DFT results

- Sb2TeSe2 (R3m), Te on Sb's site, site 3a at 0 0 0: HSE (+/0) charge transition level above the VBM 0.64 eV, (+/0) charge transition level below the CBM 0.00 eV